Calculated properties

1. Bi2CaTe4 in R-3m, rhombohedral, holes: r²SCAN with spin–orbit coupling (remark: The undoped crystal's own electrons and holes change the coefficient by 10 μV/K or more up to 10¹⁸ per cm³ at 300 K, up to 10¹⁹ at 600 K and up to 10²⁰ at 900 K, and the second set's often at heavier doping and lower temperature too. Those values, of which some even have their sign reversed, hang on the gap, and on giving electrons and holes the same relaxation time. r2SCAN usually makes a gap too narrow. HSE06 gives these bands a gap of 0.16 eV) thermoelectric power (TEP) at 300 K with doping of 1e+18 per cubic centimetre 91 μV/K, thermoelectric power (TEP) at 300 K with doping of 1e+19 per cubic centimetre 184 μV/K, thermoelectric power (TEP) at 300 K with doping of 1e+20 per cubic centimetre 70 μV/K
2. Al2BaSi2 in I4/mmm, tetragonal, free carriers (electrons): r²SCAN with spin–orbit coupling (remark: The undoped crystal's own electrons and holes change the coefficient by 10 μV/K or more up to 10²¹ per cm³ at 300 K, up to 10²¹ at 600 K and up to 10²¹ at 900 K, and the second set's often at heavier doping and lower temperature too. Those values, of which some even have their sign reversed, hang on the overlap, and on giving electrons and holes the same relaxation time. r2SCAN can close a real gap. HSE06 gives these bands no gap) thermoelectric power (TEP) at 300 K with doping of 1e+18 per cubic centimetre 2 μV/K, thermoelectric power (TEP) at 300 K with doping of 1e+19 per cubic centimetre 2 μV/K, thermoelectric power (TEP) at 300 K with doping of 1e+20 per cubic centimetre 1 μV/K, thermoelectric power (TEP) at 300 K with doping of 1e+21 per cubic centimetre 0 μV/K
3. AgGaTeSe in Cc, electrons: r²SCAN with spin–orbit coupling (remark: The undoped crystal's own electrons and holes change the coefficient by 10 μV/K or more up to 10¹⁸ per cm³ at 900 K, and the second set's often at heavier doping and lower temperature too. Those values hang on the gap, and on giving electrons and holes the same relaxation time. r2SCAN usually makes a gap too narrow. HSE06 gives these bands a gap of 1.20 eV) thermoelectric power (TEP) at 300 K with doping of 1e+18 per cubic centimetre -196 μV/K, thermoelectric power (TEP) at 300 K with doping of 1e+19 per cubic centimetre -64 μV/K
4. Ge6N8Sr in Imm2, orthorhombic, free carriers (electrons): HSE06 with spin–orbit coupling thermoelectric power (TEP) at 300 K with doping of 1e+18 per cubic centimetre -552 μV/K, thermoelectric power (TEP) at 300 K with doping of 1e+19 per cubic centimetre -354 μV/K, thermoelectric power (TEP) at 300 K with doping of 1e+20 per cubic centimetre -166 μV/K, thermoelectric power (TEP) at 300 K with doping of 1e+21 per cubic centimetre -56 μV/K